Computed values

- C10H11CdNO8 (P-1): r²SCAN+rVV10 bulk modulus B_0 27 GPa